Computed values

At the PBEsol level, a neutral Cr vacancy (VCr) (next to 2 Co, 4 Cr and 6 Hf) in CoCrHf (Amm2) (36 atoms per supercell) shows a density of states within about 0.4 eV of the Fermi level of 1.164 states/eV per atom.
According to r2SCAN with HSE06 band edges, an As self-interstitial (As_i) in Mg2CaAs2 (P-3m1) (remark: further charges may be stable) has an emission width at 300 K (electron capture at charge +1) of 0.34 eV.
At the r2SCAN+U level, Na2Cu(SeO4)2 (P-1) shows a site moments (Cu) of 0.72 μB.
At the r2SCAN level, ScGa(BO3)2 (R-3) (remark: without LO-TO splitting) shows a highest zone-center phonon of 1240 cm⁻¹.
According to r2SCAN, NaSi17 (Fd-3m) has a mean Bader charge (Na) of 0.86 e and a mean Bader charge (Si) of -0.05 e.
According to r2SCAN, Zn3Hf2Sc3 (Immm) has a colour CIELAB (L*) of 77, a colour CIELAB (a*) of -1, a colour CIELAB (b*) of 1 and a colour CIELAB (C*) of 1.
According to r2SCAN+rVV10, KI2 (C2/m) has an elastic constant (C46) of 0.6 GPa.
According to r2SCAN, TaLaCa2O6 (R-3) has an energy above hull of 89 meV/atom, a cohesive energy of 6.67 eV/atom, a density of 5.70 g/cm³ and a formation energy with spin-orbit coupling of -3.357 eV/atom.